{"formula": "ScTlS2", "sg": "P63/mmc, #194", "xc": "DFT (r2SCAN)", "volume of the conventional unit cell [Å³]": 185.7, "number of atoms in the cell": 8}
{"formula": "perovskite GaLuO3", "xc": "hybrid DFT (HSE06)", "unit cell volume (Z = 4) [Å³]": 214.0}
{"formula": "cubic perovskite MoBaO3", "sg": "Pm-3m, #221", "xc": "HSE12", "cell volume V [Å³]": 64.26, "number of atoms in the cell": 5}
{"formula": "Fe5Si", "sg": "C2/m", "xc": "DFT-PBEsol", "volume of the conventional unit cell (12 atoms) [Å³]": 128.4}
{"formula": "Ge2STe", "sg": "P4/mmm, #123", "xc": "DFT-PBE", "unit cell volume (4 atoms) [Å³]": 95.82}
{"formula": "ZnSiN2", "sg": "I-42d", "xc": "DFT (r2SCAN)", "unit cell volume [Å³]": 163.9, "number of formula units Z": 4}
{"formula": "BaAg2As2", "sg": "I4/mmm", "xc": "DFT (r2SCAN)", "unit cell volume (Z = 2) [Å³]": 235.4, "volume per atom [Å³]": 23.54}
{"formula": "NiYF5", "sg": "C2/c, #15", "xc": "r2SCAN+rVV10", "remark": "not the ground state", "unit-cell volume [Å³]": 394.1, "number of formula units Z": 4}